First-principles data

tetragonal CaO2Sr (space group I4_1/amd), substitutional Cl impurity at the O site / r2SCAN with HSE06 band edges (remark: further charges may be stable) / donor level (+/0) above Ev 5.00 eV / donor level (+/0) below Ec 0.02 eV
cubic Ag3NbS4 (space group P-43m), native Nb interstitial / r2SCAN+rVV10 with HSE06 band edges (remark: further charges may be stable) / donor level (+/0) above Ev 1.68 eV / donor level (+/0) below Ec 0.88 eV